First-principles data

When MgCd₂Se₂S (Cmc2₁, #36) is calculated with r2SCAN and r2SCAN+rVV10 (remark: signs depend on the cell's orientation), the Pockels tensor component r33 is -2.44 pm/V, the Pockels tensor component r42 is 1.35 pm/V, the Pockels tensor component r23 is 1.32 pm/V, the Pockels tensor component r13 is 1.26 pm/V and the Pockels tensor component r51 is 1.14 pm/V.